Computed values

magnesium zinc oxide (MgZn2O3) (space group Imm2, no. 44) was studied in r²SCAN, where its phonon contribution to the Helmholtz free energy (T = 50 K) equals 65 meV per atom, its phonon contribution to the Helmholtz free energy (T = 100 K) equals 63 meV per atom, its phonon contribution to the Helmholtz free energy (T = 200 K) equals 54 meV per atom, its phonon contribution to the Helmholtz free energy (T = 298 K) equals 38 meV per atom, its phonon contribution to the Helmholtz free energy (T = 600 K) equals -49 meV per atom and its phonon contribution to the Helmholtz free energy (T = 1000 K) equals -220 meV per atom.